Computed values

CaEuTh2P4 [R-3m]
functional: r2SCAN
volume of the unit cell (hexagonal axes): 622.1 Å³
number of formula units Z: 3

Au3InSb2 [No. 139]
functional: r2SCAN
volume of the unit cell: 277.6 Å³
number of formula units Z: 2
volume per atom: 23.13 Å³

Bi2HgSn2F4 [No. 164]
functional: r2SCAN
volume of the unit cell (9 atoms): 209.9 Å³
volume per atom: 23.32 Å³

LiCu3Re6Te3Se6S2 [No. 167]
functional: r2SCAN
volume of the unit cell (hexagonal axes): 2953 Å³
number of formula units Z: 6
volume per atom: 23.44 Å³